Simulation summary

| Compound | Space group | Method | Permittivity at 633 nm (ε1) | Permittivity at 633 nm (ε2) |
|---|---|---|---|---|
| AgNdPb | #186 | DFT-r2SCAN | 3.3 | 28 |
| MgPRh | #62 | DFT-r2SCAN | -1.8 | 11 |